crystal & symmetry & system & method & result \\
\hline
ZnZrMg & #129 & +3.6% biaxial strain in the (001) plane & PET-MAD-S 1.6 (machine-learned potential) & lowest optical phonon at the zone centre (negative if imaginary) 62.34 cm⁻¹ \\
C13H16O3Si & Cc & - & r2SCAN+rVV10 & distance to the next valence band 0.00 eV \\
TiCa2O4 & #70 & - & r2SCAN meta-GGA & distance to the next valence band 0.00 eV \\
Y2Ir2Zn15 & R-3m & - & r2SCAN meta-GGA & mean Bader charge (Y) 1.69 e; mean Bader charge (Ir) -1.10 e; mean Bader charge (Zn) -0.08 e \\
TaIn2KSe4 & #121 & - & N12 & formation energy -0.6 eV per atom \\
NbHf3C2N2 & #65 & - & r2SCAN meta-GGA & density of states within about 0.2 eV of the Fermi level 0.288 states/eV per atom \\
Mg3Mn2Al18 & Fd-3m & (110) surface, ending in half a plane of MgMn over 2 Al & r2SCAN meta-GGA & work function 4.1 eV \\
interface of GaSb0.4375As0.5625 with AlSb0.25As0.75, coherently strained to (001)-oriented InP & - & - & HSE06+SOC & electron barrier from the first layer into the second 0.244 eV; hole barrier from the first layer into the second 0.566 eV; calculated first layer's gap 0.690 eV; calculated second layer's gap 1.500 eV \\